Calculated properties

[HSE06] CdTaNO2 [P4mm]: atomic volume = 13.3 Å³ per atom
[HSE06] Co2Ga2Sn [P-3m1]: calculated band gap Eg = 0.00 eV
[r²SCAN] Y2Ti4Si3N3 [C2/c]: intraband plasma frequency = 3.11 eV, root mean square (RMS) electron velocity on the Fermi surface = 3.44 ×10⁵ m/s, electrical resistivity times electron MFP = 19.5 ×10⁻¹⁶ Ω m², ωp,min = 1.98 eV, highest plasma frequency ωp in any direction = 3.64 eV, resistivity–mean free path product along the best axis = 15.0 ×10⁻¹⁶ Ω m²
[r2SCAN+rVV10] amorphous aluminum scandium oxynitride (Al0.85Sc0.15O1.225N0.183) (remark: a learned potential made the glass): cv (harmonic, 100 K) = 0.219 kJ/(kg K), cv (harmonic, 150 K) = 0.389 kJ/(kg K), cv (harmonic, 200 K) = 0.540 kJ/(kg K), cv (harmonic, 250 K) = 0.663 kJ/(kg K), cv (harmonic, 300 K) = 0.760 kJ/(kg K), cv (harmonic, 400 K) = 0.892 kJ/(kg K)
[r²SCAN] La3MgNi8 [R3m]: Im ε_inter at ħω = 3 eV = 17, Im ε_inter at ħω = 5 eV = 9.6
[PET-OMat-S+D3(BJ) (machine-learned potential)] Ge2H6O2S [Cmcm], -0.75% uniaxial deformation along [010]: atomic volume = 13.7 Å³ per atom
[r2SCAN+rVV10] AlSb2S4Br [C2/m]: atomic volume = 23.0 Å³ per atom
[r2SCAN+rVV10] film of tetragonal ZnSiAs2(110) on trigonal SnSe2(0001): work of separation W_sep = 0.224 J/m², shortest interatomic distance across the interface = 3.42 angstrom, interfacial dipole energy = -0.162 eV
[r2SCAN+rVV10] a-Ga–Ge–Se–S (23 at.% Ga, 10 at.% Ge, 54 at.% Se and 13 at.% S) (remark: a learned potential made the glass): high-frequency relative permittivity (ε∞) = 6.66, static relative permittivity = 10.8
[r²SCAN] BaMn2O4(O2)2 [Fddd]: elastic tensor component C44 = 11.4 GPa, elastic tensor component C55 = 32.9 GPa, elastic tensor component C66 = 20.8 GPa
[r2SCAN+rVV10 with HSE06 band edges] WMo3Se2S6 [P-6m2], S vacancy, site 2g at 0 0 0.31: zero-phonon line (ZPL) for hole capture at q = -1 = 0.85 eV, Franck–Condon relaxation energy on hole trapping by the -1 charge state = 0.06 eV, luminescence peak if a centre of charge -1 captures a hole radiatively = 0.78 eV, emission linewidth at 300 K for hole capture by the -1 charge state = 0.14 eV
[r2SCAN with HSE06 band edges] NaZnP [P4/nmm], Na on Zn's site, in the growth that favours it most: formation energy at the VBM for charge state 0 = 1.03 eV, formation energy at the VBM for charge state -1 = 1.06 eV
[r2SCAN+rVV10] Y8PTe4Se3 [R-3m] (remark: metallic, and in good metals electrons carry most of the heat): Pugh's ratio B/G = 1.82, longitudinal elastic wave velocity (vl) = 4.68 km s⁻¹, transverse sound velocity = 2.64 km s⁻¹, mean sound velocity vm = 2.93 km s⁻¹, Debye temperature TD = 294 K, minimum lattice thermal conductivity = 0.63 W m-1 K-1
[r2SCAN+rVV10] Rb2Ce2S5 [Cmce]: density-of-states mass of conduction electrons = 13 mₑ, effective conduction band density of states (300 K) = 1.1e+21 per cm³, spacing of the two lowest CBs = 0.00 eV, hole effective mass = 1.7 mₑ, effective hole mass for density of states calculations = 5.3 mₑ, effective DOS Nv (T = 300 K) = 3e+20 per cm³